Calculations on Ca2Ru3O8 (C2/m, #12) with r²SCAN yield a stiffness matrix element C11 of 193 GPa, a stiffness matrix element C12 of 86.4 GPa, a stiffness matrix element C13 of 90.1 GPa, a stiffness matrix element C22 of 270 GPa, a stiffness matrix element C23 of 111 GPa and a stiffness matrix element C33 of 200 GPa.

With r²SCAN+rVV10, we obtain for AlGeSe3 (P-31m, #162) a stiffness matrix element C11 of 134 GPa, a stiffness matrix element C12 of 35.9 GPa, a stiffness matrix element C13 of 8.1 GPa, a stiffness matrix element C33 of 32.0 GPa, a stiffness matrix element C44 of 5.1 GPa and a stiffness matrix element C15 of 2.4 GPa.

Calculations on Ca2Pt2O7 (Fd-3m, #227) with r²SCAN yield a stiffness matrix element C11 of 251 GPa, a stiffness matrix element C12 of 118 GPa and a stiffness matrix element C44 of 77.6 GPa.

With r²SCAN+rVV10, we obtain for SrYAgTe2S (Cmcm, #63) a stiffness matrix element C44 of 27.4 GPa, a stiffness matrix element C55 of 24.9 GPa and a stiffness matrix element C66 of 35.0 GPa.

Calculations on CaLaNi2Ge4 (Amm2, #38) with r²SCAN yield a stiffness matrix element C44 of 50.8 GPa, a stiffness matrix element C55 of 61.9 GPa and a stiffness matrix element C66 of 44.2 GPa.

Calculations on Ba3CaSe4 (Cmmm, #65) with r²SCAN+rVV10 yield a stiffness matrix element C11 of 75.4 GPa, a stiffness matrix element C12 of 14.7 GPa, a stiffness matrix element C13 of 39.3 GPa, a stiffness matrix element C22 of 99.3 GPa, a stiffness matrix element C23 of 15.4 GPa and a stiffness matrix element C33 of 73.6 GPa.

With r²SCAN, we obtain for RbZn(SO4)Cl (P2_1/c, #14) a stiffness matrix element C11 of 37.4 GPa, a stiffness matrix element C12 of 13.6 GPa, a stiffness matrix element C13 of 10.2 GPa, a stiffness matrix element C22 of 43.2 GPa, a stiffness matrix element C23 of 15.1 GPa and a stiffness matrix element C33 of 32.5 GPa.

With r²SCAN, we obtain for Mg2Pd5Au5 (C2/m) a stiffness matrix element C46 of -0.6 GPa.

Calculations on Ag6TaNbS8 (P-4m2) with r²SCAN+rVV10 yield a stiffness matrix element C11 of 40.4 GPa, a stiffness matrix element C12 of 27.9 GPa, a stiffness matrix element C13 of 10.6 GPa, a stiffness matrix element C33 of 57.9 GPa, a stiffness matrix element C44 of 6.2 GPa and a stiffness matrix element C66 of 23.6 GPa.

With r²SCAN, we obtain for BaPd2Au3 (P6/mmm, #191) a stiffness matrix element C11 of 143 GPa, a stiffness matrix element C12 of 78.0 GPa, a stiffness matrix element C13 of 83.3 GPa, a stiffness matrix element C33 of 194 GPa and a stiffness matrix element C44 of 45.1 GPa.

With r²SCAN+rVV10, we obtain for Ba2Rh2GeSi (P4mm) a stiffness matrix element C11 of 107 GPa, a stiffness matrix element C12 of 36.3 GPa, a stiffness matrix element C13 of 14.7 GPa, a stiffness matrix element C33 of 29.8 GPa, a stiffness matrix element C44 of 9.2 GPa and a stiffness matrix element C66 of 59.4 GPa.

Calculations on Zr3Cu4Si2 (P-62m, #189) with r²SCAN yield a stiffness matrix element C11 of 235 GPa, a stiffness matrix element C12 of 88.5 GPa, a stiffness matrix element C13 of 118 GPa, a stiffness matrix element C33 of 235 GPa and a stiffness matrix element C44 of 119 GPa.